compound & symmetry & theory & result \\
\hline
PdPtBr4 & P41 & HSE06+D3 & computed direct gap Eg^dir 2.10 eV; bandgap calculated with spin–orbit coupling (SOC) 1.93 eV; ρ 6.91 g/cm³; decomposition energy ΔEd (compound minus competing phases) -11 meV per atom \\
ilmenite-type nickel titanate & - & r²SCAN+U & computed direct gap Eg^dir 3.27 eV \\
K5P2STl & Imm2, #44 & DFT (r2SCAN) & computed direct gap Eg^dir 1.78 eV \\
sodium hexafluorozirconate & Fddd, #70 & hybrid DFT (HSE06) & computed direct gap Eg^dir 9.07 eV \\